Calculations on SbSeTh (space group P4/nmm, #129) with r²SCAN+SOC yield a unit cell volume of 161.7 Å³, a number of atoms in the cell of 6 and a volume per atom of 26.94 Å³.
With r2SCAN, we obtain for AlO<sub>4</sub>Ta (space group I4<sub>1</sub>md, #109) a volume of the unit cell of 247.4 Å³ and a number of formula units Z of 4.